Simulation summary

With DFT-r2SCAN, we obtain for FeNi3Pt2 (Cmmm) a bulk modulus of 224 GPa.